monoclinic intermetallic ScCrMo<sub>4</sub> [C2/m, No. 12] / PBEsol / volume of the conventional unit cell (12 atoms): 182.6 Å³
monoclinic lanthanum bismuth telluride La<sub>6</sub>Bi<sub>5</sub>Te [C2/m, No. 12] / r2SCAN+rVV10 / conventional cell volume: 861.8 Å³ / number of formula units Z: 2
monoclinic ordered GeSe<sub>0.75</sub>Te<sub>0.25</sub> [Pm, No. 6] / r2SCAN+rVV10 / unit cell volume (8 atoms): 199.6 Å³
tetragonal thallium selenoiodide [P4/mnc, No. 128] / HSEsol / cell volume V: 805.0 Å³ / number of atoms in the cell: 22 / volume per atom: 36.59 Å³